{"compound": "CaPd2Ag4", "space_group": "I4/mmm", "method": "r2SCAN", "interband ε2 (3 eV)": 8.0, "interband ε2 (5 eV)": 4.1}
{"compound": "ZrNiGe", "space_group": "P63mc", "system": "(10-10) surface, 10.6 Å film", "method": "HSE06", "calculated band gap [eV]": 0.0}
{"compound": "orthorhombic ZnCdO₂", "space_group": "#31", "system": "300 K", "method": "r2SCAN", "median free path (heat carriers) [nm]": 33, "median speed (heat carriers) [km/s]": 2.2, "median lifetime (heat carriers) [ps]": 16}
{"compound": "antifluorite diberyllium boride", "method": "r2SCAN", "isotropic Young's modulus [GPa]": 282, "isotropic Poisson's ratio": 0.180, "elastic constant C11 [GPa]": 270, "elastic constant C12 [GPa]": 85.6, "elastic constant C13 [GPa]": 85.6, "elastic constant C33 [GPa]": 270}
{"compound": "ThPt4Ge12", "space_group": "Im-3", "method": "r2SCAN", "interband ε2 (0.5 eV)": 95, "interband ε2 (0.75 eV)": 64, "interband ε2 (1 eV)": 33, "interband ε2 (1.25 eV)": 19, "interband ε2 (1.5 eV)": 11, "interband ε2 (2 eV)": 22}
{"compound": "Y3CuO6", "space_group": "P-1", "method": "r2SCAN", "energy above hull [meV/atom]": 20, "cohesive energy [eV/atom]": 6.40, "density [g/cm³]": 5.50}
{"compound": "orthorhombic In₂NiDy", "space_group": "#63", "method": "r2SCAN", "mean Bader charge (Dy) [e]": 1.49, "mean Bader charge (Ni) [e]": -0.87, "mean Bader charge (In) [e]": -0.31}
{"compound": "Pb2CuPuO8", "space_group": "C2/m", "method": "r2SCAN+U", "net magnetic moment [μB/atom]": 0.0}
{"compound": "orthorhombic AlZnGe₂As₄", "space_group": "#42", "method": "r2SCAN", "volume [Å³/atom]": 23}
{"compound": "hexagonal Ga₃CuTi₅", "space_group": "#193", "method": "r2SCAN", "resistivity times mean free path along worst axis [×10⁻¹⁶ Ω m²]": 40.8}
{"compound": "Hg3Cd2", "space_group": "Fdd2", "method": "r2SCAN+rVV10", "remark": "with most of the surface rearranged", "elongation of the equilibrium shape": 1.05, "flatness of the equilibrium shape": 1.025, "share of the equilibrium shape on its main form of face [%]": 34, "mean surface energy of the equilibrium shape [J/m²]": 0.55, "formation energy of a 5 nm particle [eV per atom]": 0.117, "sphericity of the equilibrium shape": 0.95}
{"compound": "trigonal Cs₃ClBr₂", "space_group": "#164", "system": "(101̄0) slab, 17.4 Å thick film", "method": "LDA", "surface ionization energy [eV]": 4.9}